Compound  Space group  Functional  Mean distance from Ge to its 6 nearest neighbours [Å]
Ge3Te4  C2/m  r²SCAN  2.918